DFT results

PBEsol predicts that monoclinic Rb3BAs2 (#15) (P = 4.5 GPa) has a theoretical smallest direct gap of 1.716 eV.

r2SCAN+U gives monoclinic Ba3Ti2MoO9 (#12) a nearest neighbours (Ti–O) of 1.94 Å, a nearest neighbours (Mo–O) of 2.02 Å and a nearest neighbours (Ba–O) of 2.83 Å.

r²SCAN predicts that monoclinic LiSr2Fe2N3 (#15) has an elastic constant (C46) of -15.7 GPa.

r²SCAN predicts that monoclinic Sr3Zn2Ga2 (#12) has a permittivity at 633 nm (ε1) of -3.2 and a permittivity at 633 nm (ε2) of 14.

r²SCAN gives petedunnite (CaZnSi2O6) an electron density of states mass of 0.42 m_e, an effective density of conduction states at 300 K of 6.9e+18 per cm³, a distance to the next conduction band of 2.22 eV, a hole mass of 3.6 m_e, a hole density of states mass of 5.5 m_e and an effective density of valence states at 300 K of 3.2e+20 per cm³.

r2SCAN+rVV10 shifted to the HSE06 gap gives triclinic C20H28N6O6 (#2) an onset of direct absorption at 1 per μm of 4.33 eV, a theoretical onset above band gap of 0.22 eV, an onset of direct absorption at 10 per μm of 5.02 eV, a direct absorption at 589 nm of 0.00 per μm and an efficiency of an ideal solar cell 0.5 μm thick by direct absorption of 0.0 %.

r²SCAN gives the orthorhombic Y6GaAl2(011) surface (#71) (half a layer of Ga termination above YAl) an outer atoms move out from slab middle (Ga) of -0.70 Å.

r2SCAN+rVV10 gives monoclinic NaCa2PaSe4 (#10) a sizes of spin moments (with spin-orbit coupling, Pa) of 1.30 μB.

r²SCAN predicts that rhombohedral Y3AuZn8 (#160) has a plasma frequency of 3.20 eV, a rms Fermi velocity of 3.96 ×10⁵ m/s, a resistivity times mean free path of 20.3 ×10⁻¹⁶ Ω m², a lowest plasma frequency of 2.89 eV, a highest plasma frequency of 3.35 eV and a resistivity times mean free path along best axis of 18.2 ×10⁻¹⁶ Ω m².

r²SCAN predicts that orthorhombic CoNiGe (#62) has a volume of 11.5 Å³ per atom.

r²SCAN predicts that the (210) surface of tetragonal magnesium indium oxide (MgIn2O4) (#91) (half a layer of Mg2O4 termination above MgIn3O4) has a surface energy of 1.42 J/m².

r²SCAN predicts that tetragonal HfNiPtCu (#119) has a shear modulus of 73.5 GPa, a Young's modulus of 196 GPa, a Poisson ratio of 0.33, a density of 14.4 g/cm³, a hydrostatic bulk modulus of 198 GPa and a universal anisotropy index of 1.0.

r²SCAN gives Ca/Sc site exchange in eringaite (calcium scandium silicate) (charge: 0) an energy to exchange two nearby atoms of 1.88 eV.

r²SCAN predicts that tetragonal Sc2Rh5SnSi2 (#127) has a mean Bader charge (Sc) of 1.69 e, a mean Bader charge (Rh) of -1.03 e, a mean Bader charge (Sn) of 0.49 e and a mean Bader charge (Si) of 0.64 e.

r²SCAN predicts that triclinic Ca3C3S (#1) has an energy above hull of 94 meV/atom, a cohesive energy of 5.39 eV/atom and a density of 2.55 g/cm³.

B1WC gives tetragonal ZnAlBO4 (#82) a theoretical band gap of 5.78 eV.

PBEsol predicts that tetragonal BaCu2SiS4 (#121) has an elastic constant C13 of 53.36 GPa, an elastic constant C33 of 68.32 GPa, an elastic constant C44 of 19.14 GPa, a Poisson's ratio (Hill average) of 0.370, a longitudinal speed of sound in a polycrystal of 4.638 km/s and a transverse speed of sound in a polycrystal of 2.107 km/s.

r²SCAN predicts that Ca2PdSi2 (C2/m) has a field gradient Vzz (Pd) of 5.56 ×10²¹ V/m², a field gradient's asymmetry (Pd) of 0.28, a quadrupole coupling size (Pd) of 88.7 MHz and a highest NQR line (Pd) of 26.2 MHz.

r²SCAN predicts that tetragonal LaNiRhB2C (#119) has a bulk modulus of 189 GPa.

r2SCAN+rVV10 predicts that triclinic C9H7ClF3NO4S (#2) has an elastic constant (C11) of 19.9 GPa, an elastic constant (C12) of 9.8 GPa, an elastic constant (C13) of 7.9 GPa, an elastic constant (C22) of 17.8 GPa, an elastic constant (C23) of 10.1 GPa and an elastic constant (C33) of 23.9 GPa.

r²SCAN gives trigonal Y3SnCN (#164) a plasma frequency of 3.59 eV, a rms Fermi velocity of 5.60 ×10⁵ m/s, a resistivity times mean free path of 26.0 ×10⁻¹⁶ Ω m², a lowest plasma frequency of 0.32 eV, a highest plasma frequency of 4.39 eV and a resistivity times mean free path along best axis of 17.4 ×10⁻¹⁶ Ω m².

r2SCAN+rVV10 gives a Pt2Te3(0001)/BaCl2(001) junction a shortest distance across of 3.33 Å and an interface dipole of 0.10 eV.

r²SCAN gives tetragonal Ag2GaBO4 (#82) a rms displacement along one axis at 298 K (Ag) of 0.120 Å, a rms displacement along one axis at 298 K (Ga) of 0.078 Å, a rms displacement along one axis at 298 K (B) of 0.081 Å and a rms displacement along one axis at 298 K (O) of 0.098 Å.

r²SCAN gives hexagonal La2Ni3Ge (#187) a magnetisation of 0.045 T and a spin polarisation at Fermi level of 3 %.

HSE06 predicts that cubic La7YAl8O24 (#221) has a theoretical band gap of 4.79 eV.

BEEF-vdW predicts that monoclinic Ba3CaLa2N4 (#6) (P = 6 GPa) has a density of states within about 0.2 eV of the Fermi level of 0.314 states/eV per atom.

PBEsol gives monoclinic Fe7Ga3 (#12) a magnetic moment of 1.53 μB per atom.

HSE06 gives monoclinic TlBSe4 (#15) a theoretical band gap of 1.87 eV.

r2SCAN with spin–orbit coupling predicts that trigonal CrTeS (#156) has a magnetic hardness parameter of 2.43, a bound on the energy product of 40 kJ/m³ and a spin magnetisation of 0.45 T.

r²SCAN gives orthorhombic Sc6Au5Sn (#71) a formation energy of -0.81 eV per atom.

r²SCAN gives the cubic Cs2NaTiCl6(110) surface (#225) (slab thickness = 14.6 Å) (remark: doubtful: the reference from which the result counts may be unsound) a surface energy of 0.14 J/m².

r2SCAN+U predicts that tetragonal BiNiSbO6 (#102) has a Neel temperature of 2.8 K, a mean field temperature of 33 K and a Curie Weiss temperature of -25 K.